Computed values

CaMgSn in P4/nmm, no. 129 was studied in PBEsol, where its cell volume equals 160.9 Å³ and its number of atoms in the cell equals 6. La6InGa5 in Immm, no. 71 was studied in r2SCAN, where its cell volume equals 661.2 Å³, its number of atoms in the cell equals 24 and its volume per atom equals 27.55 Å³. CuAl2-type AgIn2 was studied in PET-MAD-S 1.6 (machine-learned potential), where its cell volume (Z = 4) equals 270.2 Å³. TaP in P-6m2, no. 187 was studied in MACE-MPA-0 (machine-learned potential), where its cell volume equals 30.89 Å³, its number of formula units Z equals 1 and its volume per atom equals 15.45 Å³. Tl2GaPaCl8 in P2/m, no. 10 was studied in r2SCAN+rVV10, where its cell volume equals 401.9 Å³ and its number of formula units Z equals 1. Within r2SCAN, Zr6CrAs2 in P-62m, no. 189 is found to have a cell volume of 180.0 Å³, a number of atoms in the cell of 9 and a volume per atom of 20.00 Å³. Within PET-OMat-S (machine-learned potential), BaVN3 in Cmcm is found to have a cell volume of 321.0 Å³, a number of atoms in the cell of 20 and a volume per atom of 16.05 Å³. Within vdW-DF-cx, NaYRuH6 in F-43m, no. 216 is found to have a cell volume of 337.5 Å³, a number of atoms in the cell of 36 and a volume per atom of 9.374 Å³. Within MACE-MPA-0 (machine-learned potential), CoPt2NiAl4 in Pm, no. 6 is found to have a cell volume (Z = 1) of 107.7 Å³. Within r2SCAN+rVV10, NaTlIn2I8 in I-4m2 is found to have a cell volume of 1119 Å³, a number of formula units Z of 2 and a volume per atom of 46.63 Å³. Within r2SCAN, Sm5Ga2Bi in I4/mcm, no. 140 is found to have a cell volume (32 atoms) of 912.6 Å³. Ag2CuPTe4 in I-4 was studied in r2SCAN+rVV10, where its cell volume equals 451.2 Å³, its number of atoms in the cell equals 16 and its volume per atom equals 28.20 Å³.